First-principles data

| Crystal | Symmetry | Case | Method | Remark | Result |
|---|---|---|---|---|---|
| MgTi4Rh5 | P4/mmm | (110) surface, 6.6 Å film | optB88-vdW | doubtful | density of states within about 0.2 eV of the Fermi energy 0.550 states/eV per atom |
| HfIr | P4/mmm | - | MS2 | - | density of states within about 0.2 eV of the Fermi energy 0.720 states/eV per atom; average vF 5.325 10⁵ m/s |
| InCuSe₂ | R-3m | - | optPBE-vdW | - | density of states within about 0.2 eV of the Fermi energy 0.136 states/eV per atom; elastic constant C11 53.48 GPa; elastic constant C12 24.18 GPa; elastic constant C13 33.17 GPa; elastic constant C33 155.7 GPa; elastic constant C44 1.28 GPa |
| CaCu5-type SrPt₅ | - | (10-10) in-plane biaxial strain of -2.4% | TASK | - | density of states within about 0.2 eV of the Fermi energy 0.494 states/eV per atom |
| Ta₅Nb₄ | Fmmm | uniaxial strain ∥ [010]: -2.25% | GGA-PBEsol | - | density of states within about 0.2 eV of the Fermi energy 1.386 states/eV per atom; energy relative to the unstrained structure 5.055 meV atom⁻¹; uniaxial stress σ (positive in tension) -4.177 GPa |
| TaMo₇ | P4/mmm | uniaxial strain ∥ [110]: -2.4% | r²SCAN | doubtful | density of states within about 0.2 eV of the Fermi energy 0.462 states/eV per atom |
| ZrNbSn₂Sb₂ | P4mm | - | MS-PBEl | - | density of states within about 0.2 eV of the Fermi energy 0.312 states/eV per atom |
| Rh₂ZnAl | Fm-3m | uniaxial strain ∥ [001]: +2% | LDA | - | density of states within about 0.2 eV of the Fermi energy 0.276 states/eV per atom; average vF 7.734 10⁵ m/s; energy relative to the unstrained structure 3.409 meV atom⁻¹; uniaxial stress σ (positive in tension) 4.289 GPa |
| Zr2S | P63/mmc | - | r2SCAN+SOC | - | density of states within about 0.2 eV of the Fermi energy 0.389 states/eV per atom |
| Au₂Ag₆Bi | Immm | +2.25% shear, axes [100] and [001] | r2SCAN+SOC | doubtful | density of states within about 0.2 eV of the Fermi energy 0.252 states/eV per atom |
| CuAl | Pm-3m | (001) in-plane biaxial strain of +2.4% | GGA-PBEsol | - | density of states within about 0.2 eV of the Fermi energy 0.293 states/eV per atom; average vF 9.366 10⁵ m/s; average of the two in-plane principal stresses (tension taken as positive) -1.424 GPa |
| L12 Pt3Ag | Pm-3m | +2.4% biaxial strain in the (001) plane, other dimensions held | PBEsol+SOC | - | density of states within about 0.2 eV of the Fermi energy 1.075 states/eV per atom; average vF 3.316 10⁵ m/s |
| MgTaAu₆ | P4/mmm | (100) in-plane biaxial strain of -1.2% | r²SCAN | - | density of states within about 0.2 eV of the Fermi energy 0.588 states/eV per atom; energy relative to the unstrained structure 0.252 meV atom⁻¹; average of the two in-plane principal stresses (tension taken as positive) -0.433 GPa |
| CoBi₂O₆ | P-31m | uniaxial strain ∥ [0001]: +1.6% | LDA+U | - | density of states within about 0.2 eV of the Fermi energy 0.186 states/eV per atom; spin polarization near the Fermi level -93.94 %; largest atomic spin magnetic moment 2.668 μ_B |
| Au₆Al | R-3 | 5 GPa | AM05 | - | density of states within about 0.2 eV of the Fermi energy 0.316 states/eV per atom |
| SrIn | Cmcm | - | MS1 | - | density of states within about 0.2 eV of the Fermi energy 0.531 states/eV per atom; average vF 5.222 10⁵ m/s; ΔE (vs. R-3m phase) -112.0 meV atom⁻¹ |